{"compound": "GaAl₂P₃", "space_group": "Cc", "system": "-1% uniaxial strain along [100]", "method": "DD-PBE0", "theoretical band gap [eV]": 2.10}
{"compound": "bilayer with PbI₂ on top of Mo₀.₂₅W₀.₇₅S₂", "method": "r2SCAN+rVV10 with HSE06 band edges", "remark": "this method failed a lab check: barrier for holes", "hole barrier from the lower sheet into the upper [eV]": 0.831}
{"compound": "TiFeAs", "space_group": "P4/nmm", "method": "r²SCAN", "elastic constant (C11) [GPa]": 212, "elastic constant (C12) [GPa]": 131, "elastic constant (C13) [GPa]": 110, "elastic constant (C33) [GPa]": 218, "elastic constant (C44) [GPa]": 67.9, "elastic constant (C66) [GPa]": 141}
{"compound": "SrY₆Te₈", "space_group": "Fm3̄m", "method": "HSE", "theoretical band gap [eV]": 0.00}
{"compound": "PbZnSSe", "space_group": "P63mc", "method": "LDA", "mean electron effective mass [m_e]": 0.75}
{"compound": "LaAgSi", "space_group": "I4₁md", "system": "-1.2% biaxial strain in the (001) plane", "method": "HSE", "theoretical band gap [eV]": 0.00}
{"compound": "RbLaS2", "space_group": "R-3m", "system": "electrons", "method": "r2SCAN+SOC", "Seebeck coefficient at 900 K (doping 1e+18 per cm³) [μV/K]": -698, "Seebeck coefficient at 900 K (doping 1e+19 per cm³) [μV/K]": -500, "Seebeck coefficient at 900 K (doping 1e+20 per cm³) [μV/K]": -304, "Seebeck coefficient at 900 K (doping 1e+21 per cm³) [μV/K]": -127}
{"compound": "LaTiTeO₆", "space_group": "P3̄1c", "method": "r²SCAN", "volume [Å³/atom]": 13.9}
{"compound": "Cs2CdTiO4", "space_group": "I-4", "method": "r2SCAN+D3(BJ)", "volume [Å³/atom]": 20.0}
{"compound": "Pd₂Pt₃In", "space_group": "Fddd", "method": "r²SCAN", "remark": "metallic, and in good metals electrons carry most of the heat", "bulk over shear modulus": 3.44, "longitudinal sound speed [km/s]": 4.25, "transverse sound speed [km/s]": 1.94, "mean sound speed [km/s]": 2.19, "Debye temperature [K]": 260, "minimum lattice thermal conductivity [W/(m K)]": 0.72}
{"compound": "Mg₃NbAu₄", "space_group": "P4/mmm", "system": "-1% biaxial strain in the (001) plane", "method": "HSE", "theoretical band gap [eV]": 0.00}
{"compound": "Bi₂₅GaO₃₉", "space_group": "P1", "system": "F_O center, site 1a at 0.97 0.59 0.1", "method": "r2SCAN with HSE06 band edges", "transition level above valence band (+1/-1) [eV]": 3.02, "transition level below conduction band (+1/-1) [eV]": 0.41}
{"compound": "MgRuO₄", "space_group": "Pnc2", "system": "+1.6% biaxial strain in the (001) plane", "method": "SevenNet-0 (machine-learned potential)", "lowest optical phonon at the zone centre (negative if imaginary) [cm⁻¹]": 120.7}
{"compound": "Ni₁₂AlSi₃", "space_group": "P4/mmm", "method": "MACE-MPA-0 (machine-learned potential)", "volume [Å³/atom]": 10.9}
{"compound": "AgZn₃GaS₅", "space_group": "P1", "system": "small hole polaron", "method": "r²SCAN", "remark": "no self-trapped carrier was found", "trapping energy [eV]": 0.00}
{"compound": "Y₂MgZn₂", "space_group": "P4/mbm", "method": "r²SCAN", "field gradient Vzz (Zn) [×10²¹ V/m²]": -1.86, "field gradient's asymmetry (Zn)": 0.06, "quadrupole coupling size (Zn) [MHz]": 5.50, "highest NQR line (Zn) [MHz]": 1.65}
{"compound": "Sr₂PaS₄", "space_group": "Pbam", "method": "r2SCAN+rVV10 shifted to the HSE06 gap", "theoretical onset above band gap [eV]": 0.07, "onset of direct absorption at 10 per μm [eV]": 4.85, "direct absorption at 589 nm [per μm]": 0.00, "efficiency of an ideal solar cell 0.5 μm thick by direct absorption [%]": 14.5}
{"compound": "YCu₄P₃", "space_group": "P4/mmm", "method": "r²SCAN", "interband ε2 (3 eV)": 17, "interband ε2 (5 eV)": 8.8}
{"compound": "CoNi₄BiSb₄", "space_group": "Cmcm", "method": "r²SCAN", "shear modulus [GPa]": 55, "Young's modulus [GPa]": 142}
{"compound": "Fe₄ZnGa₁₁", "space_group": "P2/m", "method": "r²SCAN", "energy above hull [meV/atom]": 22, "cohesive energy [eV/atom]": 3.29, "density [g/cm³]": 7.00}
{"compound": "Ba₃Zn₂Sn₃", "space_group": "Cmcm", "method": "r²SCAN", "permittivity at 633 nm (ε1)": 9.4, "permittivity at 633 nm (ε2)": 25}
{"compound": "O-form diphosphorus pentoxide", "system": "negative charge carriers (e⁻)", "method": "r2SCAN+SOC", "highest power factor over relaxation time (300 K) [×10¹⁰ W/(m K² s)]": 3.1, "highest power factor over relaxation time (600 K) [×10¹⁰ W/(m K² s)]": 8.6, "highest power factor over relaxation time (900 K) [×10¹⁰ W/(m K² s)]": 16}
{"compound": "Pb₃(AsO₄)Br₃", "space_group": "R3m", "method": "r2SCAN+rVV10 shifted to the HSE06 gap", "onset of direct absorption at 1 per μm [eV]": 4.67, "theoretical onset above band gap [eV]": 0.13, "onset of direct absorption at 10 per μm [eV]": 4.82, "direct absorption at 589 nm [per μm]": 0.00, "efficiency of an ideal solar cell 0.5 μm thick by direct absorption [%]": 0.0}
{"compound": "(102)-oriented Mg₂SbI surface", "space_group": "I4̄2d", "method": "r2SCAN+rVV10", "surface energy [J/m2]": 0.47}